crystal	space group	functional	result
HfNb3O8	Pmmm	MACE-MPA-0 (machine-learned potential)	unit-cell volume (12 atoms) 149.1 Å³; volume per atom 12.43 Å³
CdInNb6	Pm-3	DFT (PBEsol)	unit-cell volume (Z = 1) 143.9 Å³
O8Re2Zr	P-3m1	PBE+D3(BJ)	unit-cell volume 183.9 Å³; number of atoms in the cell 11
Au2PSe	R-3m	DFT (PBEsol)	unit-cell volume (hexagonal axes) 218.1 Å³; number of atoms in the cell 12
CaMn2Sn2	I4/mmm	r2SCAN meta-GGA	unit-cell volume 236.8 Å³; number of formula units Z 2
SbTe4Y	P4/nmm	r²SCAN+rVV10	unit-cell volume (12 atoms) 357.7 Å³
LaYCuGe	Amm2	PET-MAD-S 1.6 (machine-learned potential)	unit-cell volume 196.5 Å³; number of formula units Z 2
Pb5Sn4Te10	P4/m	r2SCAN meta-GGA	unit-cell volume (Z = 1) 648.7 Å³
Co3Fe4Ni	Cmmm	DFT-LDA	unit-cell volume 169.4 Å³; number of atoms in the cell 16
nickel monoselenide (NiSe)	P42/mnm	PET-OMat-S (machine-learned potential)	unit-cell volume 154.2 Å³; number of atoms in the cell 8
CaY2InN	P4/mmm	OFR2	unit-cell volume (5 atoms) 110.5 Å³
COTa2	P4/mmm	TM	unit-cell volume (Z = 1) 44.09 Å³; volume per atom 11.02 Å³